First-principles data

Sc$_{4}$PS$_{3}$ (I4/mmm, tetragonal) | r²SCAN | volume of the unit cell: 287.5 Å³ | number of formula units Z: 2
Pt2CuIn (Fm-3m) | HSEsol | volume of the unit cell (Z = 4): 241.9 Å³ | volume per atom: 15.12 Å³